r2SCAN+rVV10 gives bilayer NiC4N2H8O4 (remark: this method failed a lab check: normal stiffness) a normal stiffness of 144.4 GPa/nm.